DFT results

substitutional C on the Si site at the NiSi(212)/Si(001) interface, 1.69×10¹⁴ atoms/cm²
functional: HSE06 hybrid DFT
remark: another sort of site lies lower; an idealized interface; the same calculation in r2SCAN failed its lab check
ΔΦ_Bn (doped − undoped): -0.01 eV

H as an interstitial at the interface of MoSi2(110) on Si(111), 1.95×10¹⁴ per cm²
functional: HSE06 hybrid DFT
remark: an idealized interface; the same calculation in r2SCAN failed its lab check
ΔΦ_Bn (doped − undoped): -0.24 eV